With isotropic Eliashberg theory in r2SCAN, we obtain for MgZr₃C₂ (space group P6₃/mmc, No. 194) an isotropic Eliashberg Tc of 0.0 K.

Calculations on Zr₄Zn₂O (space group C2/m, No. 12) with isotropic Eliashberg theory in PBEsol yield an isotropic Eliashberg Tc of 4.9 K.

With isotropic Eliashberg theory in r2SCAN, we obtain for TiAl₅ (space group P2/m, No. 10) (spin-orbit: if heavy) an isotropic Eliashberg Tc of 0.2 K.

With isotropic Eliashberg theory in r2SCAN, we obtain for Cu2ZnS6 (space group Pnnm) (spin-orbit: if heavy) an isotropic Eliashberg Tc of 0.0 K.

Calculations on PaSn₄ (space group P4/mmm, No. 123) with isotropic Eliashberg theory in PBEsol yield an isotropic Eliashberg Tc of 0.0 K.

With Eliashberg theory (on r2SCAN's linear response, with PBEsol's spin-orbit correction), we obtain for Sc₃Te₂Se₂ (space group C2/m, No. 12) (spin-orbit: if heavy) an isotropic Eliashberg Tc of 0.0 K, a Tc (anisotropic Eliashberg, r2SCAN, any SOC correction included) of 0.0 K, an electron-phonon mass enhancement parameter λ of 0.25, a logarithmic average phonon frequency ω_log in r2SCAN, including any spin-orbit correction of 18.2 meV, a Sommerfeld coefficient γ (r2SCAN, SOC-corrected where applicable) of 9.66 mJ/(mol K²) and a r2SCAN λ⟨ω²⟩ with spin-orbit correction where applied of 109 meV².